Simulation summary

Within r2SCAN meta-GGA, crystalline Ti3ScN4 on amorphous HfSiO4 (remark: a learned potential made the glass; this method failed its lab check) is found to have an effective work function (EWF) of 3.911 eV.
BaSr on top of a-SiO2 was studied in r2SCAN meta-GGA (remark: a learned potential made the glass), where its effective work function (EWF) equals 2.878 eV and its vacuum work function of the separated metal slab equals 2.371 eV.